DFT results

formula	space group	functional	electron DOS effective mass [m₀]	conduction-band effective DOS at 300 K [cm⁻³]	ΔE to next CB [eV]	m$_{h}$ [m₀]	density of states effective mass of holes [m₀]	effective valence band density of states (300 K) [cm⁻³]
C$_{4}$H$_{10}$N$_{12}$O$_{8}$	C2/c	r2SCAN+rVV10	13	1.2e+21	0.00	2.5	3.4	1.6e+20
HfZr$_{2}$Au$_{4}$Sn$_{4}$	I-42m	r²SCAN	1.3	3.9e+19	0.00	0.53	1.5	4.8e+19